Simulation summary

At the MACE-MPA-0+D3(BJ) (machine-learned potential) level, CdMg₂S₂Se [Cmc2₁] (remark: without LO-TO splitting) shows a highest zone-center phonon of 337 cm⁻¹.
At the HSE06 level, WCsF₆ [C2/c] shows a sizes of the largest moments within atomic spheres (W) of 0.44 μB.
At the r²SCAN with spin–orbit coupling level, electron transport in ZrPbO₃ [Amm2] shows a Seebeck coefficient at 300 K (doping 1e+18 per cm³) of -443 μV/K, a Seebeck coefficient at 300 K (doping 1e+19 per cm³) of -248 μV/K, a Seebeck coefficient at 300 K (doping 1e+20 per cm³) of -88 μV/K and a Seebeck coefficient at 300 K (doping 1e+21 per cm³) of -22 μV/K.
At the r2SCAN level, CaNi4Ga6 [P-6m2] shows a states at the Fermi level of 0.34 per eV per atom.